* CsRb3F8 (Immm, no. 71): PBEsol volume of the conventional unit cell 455.4 Å³, number of formula units Z 2
* Zr2WSe7 (P-3m1, no. 164): r2SCAN+rVV10 volume of the conventional unit cell (10 atoms) 250.0 Å³
* CsY(SO3)2 (Pa-3): r²SCAN volume of the conventional unit cell (40 atoms) 647.6 Å³
* AgScP2Se6 (P-31c, no. 163): HSE06+D3 volume of the conventional unit cell (20 atoms) 457.8 Å³
* alpha-ZrSi (Pnma, no. 62): MACE-MPA-0 (machine-learned potential) volume of the conventional unit cell (Z = 4) 140.8 Å³
* ilmenite-type MnSnO3: r2SCAN+U volume of the conventional unit cell (hexagonal axes) 363.0 Å³, number of formula units Z 6
* Ag2AuGaF6 (C2/m, no. 12): LDA volume of the conventional unit cell (Z = 2) 256.0 Å³
* zinc blende AlSb: PW91 volume of the conventional unit cell 241.9 Å³, number of formula units Z 4, volume per atom 30.24 Å³
* MgAg2GeTe4 (C2, no. 5): r²SCAN volume of the conventional unit cell (Z = 2) 510.2 Å³, volume per atom 31.89 Å³
* BTaO4 (I41/amd): PET-MAD-S 1.6 (machine-learned potential) volume of the conventional unit cell (Z = 4) 212.1 Å³
* Co5PdNi2 (R3m, no. 160): EAM (force field) volume of the conventional unit cell (hexagonal axes) 280.3 Å³, number of atoms in the cell 24, volume per atom 11.68 Å³
* As9F (R3, no. 146): r2SCAN+rVV10 volume of the conventional unit cell (hexagonal axes, 90 atoms) 2795 Å³
* Pd2Co5NiGe4 (Fmm2): PBEsol volume of the conventional unit cell (Z = 4) 605.8 Å³, volume per atom 12.62 Å³
* In2AlPAs2 (P3m1, no. 156): PBE volume of the conventional unit cell (6 atoms) 158.0 Å³
* CoPt8 (I4/mmm): PET-OMat-S (machine-learned potential) volume of the conventional unit cell (Z = 2) 273.5 Å³
* GaAl2BAs4 (R3m, no. 160): r²SCAN volume of the conventional unit cell (hexagonal axes) 494.7 Å³, number of formula units Z 3
* NaNbO3 (Cmc2_1, no. 36): r2SCANh volume of the conventional unit cell 235.2 Å³, number of atoms in the cell 20
* Ga2TeSe (P63mc): rev-vdW-DF2 volume of the conventional unit cell 223.1 Å³, number of atoms in the cell 8
* Rb2PdBi2 (Cmcm, no. 63): r2SCAN+rVV10 volume of the conventional unit cell 725.4 Å³, number of atoms in the cell 20
* Mn2Ga2Si (P-3m1, no. 164): SevenNet-0 (machine-learned potential) volume of the conventional unit cell 70.71 Å³, number of atoms in the cell 5
* CaBe2Ge2-type TbIr2Si2: PBEsol volume of the conventional unit cell (10 atoms) 163.3 Å³
* Y2Pt3PdAl2 (P3m1, no. 156): r²SCAN volume of the conventional unit cell (Z = 1) 149.2 Å³
* Ba2CaSn3O9 (P4/mmm): PBE volume of the conventional unit cell (15 atoms) 214.0 Å³
* Li3InBi2 (I-42d): r2SCAN+rVV10 volume of the conventional unit cell (24 atoms) 615.6 Å³
* SrPbIn2Al2Te8 (P422): PET-MAD-S 1.6 (machine-learned potential) volume of the conventional unit cell 490.9 Å³, number of formula units Z 1
* CaCo2B2 (I4/mmm, no. 139): r²SCAN volume of the conventional unit cell 123.8 Å³, number of formula units Z 2, volume per atom 12.38 Å³
* LaCo2Ga5 (Immm, no. 71): BLYP volume of the conventional unit cell 296.0 Å³, number of atoms in the cell 16
* Hf2CrIr (P4/mmm, no. 123): r²SCAN volume of the conventional unit cell (4 atoms) 68.06 Å³, volume per atom 17.02 Å³
* Ge3C (P2_1/m, no. 11): PBEsol volume of the conventional unit cell 138.0 Å³, number of formula units Z 2, volume per atom 17.25 Å³
* Ta3Nb2Zn (P4/mmm): r²SCAN volume of the conventional unit cell (Z = 1) 103.8 Å³
* CdS (P4_2/mnm, no. 136): PBEsol volume of the conventional unit cell (Z = 4) 209.0 Å³
* GeO2 (Pnma): CHGNet 0.3.0 (machine-learned potential) (remark: doubtful: it relaxed to a cell whose proportions differ from the given one's by over 8%) volume of the conventional unit cell (Z = 4) 151.4 Å³